U₂V (P6/mmm) / PBEsol, harmonic / ratio of upper to lower edge frequency of the lowest phonon band gap (PBEsol, 1 if no gap): 1 / PBEsol zero-point energy: 27.9 meV atom⁻¹ / PBEsol vibrational entropy S_vib at 298 K: 106.8 J/(mol K)
cerium disulfide (CeS2) (Fm3̄m) / r2SCAN, quasi-harmonic to first order, at constant pressure / Cp(300 K) from r2SCAN: 71.4 J/(mol K)
CsRaBiThO₆ (F4̄3m) / r2SCAN, harmonic, at constant volume / lattice specific heat at 298 K in the harmonic approximation (r2SCAN): 216 J/(mol K)
face-centered cubic platinum (Pt) / PBEsol / average linear thermal expansion coefficient at 300 K: 8.250 ppm/°C / heat-capacity-weighted average of the mode Grüneisen parameters at 300 K: 2.570 / CP(T = 300 K): 25.78 J/(mol K) / entropy at 298.15 K: 40.67 J/(mol K) [experiment: linear thermal expansion coefficient 9.1 10⁻⁶/K (298 to 373 K), Grüneisen parameter 2.56 (fcc), heat capacity 25.4 J/(mol K) (300 K), standard entropy 41.63 J/(mol K) (298.15 K)]
MgZn₂SSe₂ (I4̄m2) / PBEsol / lowest zone-centre optic mode frequency (negative when imaginary): 60.62 cm⁻¹ / ε∞ (isotropic average): 6.012 / average linear thermal expansion coefficient at 300 K: 5.983 ppm/°C / heat-capacity-weighted average of the mode Grüneisen parameters at 300 K: 0.655 / CP(T = 300 K): 138.96 J/(mol K) / entropy at 298.15 K: 198.96 J/(mol K)
ZnCd₃Te₄ (P4̄3m) / PBEsol / average linear thermal expansion coefficient at 300 K: 6.022 ppm/°C / heat-capacity-weighted average of the mode Grüneisen parameters at 300 K: 0.637 / CP(T = 300 K): 194.88 J/(mol K) / entropy at 298.15 K: 366.88 J/(mol K)
cubic antiperovskite Ni₃ZnN / PET-OMAD, quasi-harmonic to first order, at constant pressure (on a structure that the potential relaxed and DFT didn't) / MLIP-predicted specific heat at constant pressure at 300 K: 108.0 J/(mol K)
Na₂Sr₂Ti₄VSi₂O₁₆(PO₄) (C2) / r2SCAN, harmonic / band-edge frequency ratio f_upper/f_lower of the first phononic bandgap calculated with r2SCAN (1 if no gap exists): 1 / ZPVE (r²SCAN): 77.4 meV atom⁻¹ / vibrational entropy S_vib at 298 K (r2SCAN): 573 J/(mol K)
calcite-type FeBO3 (R-3c) / a learned potential, quasi-harmonic to first order, at constant pressure, on a structure that the potential relaxed and DFT didn't / MLIP-predicted specific heat at constant pressure at 300 K: 77.5 J/(mol K)
HfTcSb (Pnma), element: Sb / r2SCAN, harmonic / band-edge frequency ratio f_upper/f_lower of the first phononic bandgap calculated with r2SCAN (1 if no gap exists): 1 / ZPVE (r²SCAN): 28.3 meV atom⁻¹ / vibrational entropy S_vib at 298 K (r2SCAN): 108.6 J/(mol K) / mean vibration frequency of antimony atoms with the r²SCAN meta-GGA: 167 cm⁻¹ / mean force constant of Sb (r2SCAN): 230 N/m / RMS displacement of Sb along one axis at 0 K (r2SCAN): 0.0326 Å
MoRuGe (Pnma), element: Ge / a learned potential, harmonic, at constant volume, on a structure that the potential relaxed and DFT didn't / harmonic phonon heat capacity at 298 K calculated with a machine-learned potential: 69.3 J/(mol K)
NaCd2SbTe (P3m1), temperature: 600 / PET-MAD, anharmonic (SCPH), on a structure that the potential relaxed and DFT didn't / SCPH phonon free energy at 600 K using a machine learning interatomic potential: -250.0 meV atom⁻¹ / lattice vibrational entropy at T = 600 K (SCPH, ML force field): 324.0 J/(mol K) / temperature above which the structure is dynamically stable by SCPH with a machine-learning interatomic potential: 0.0 K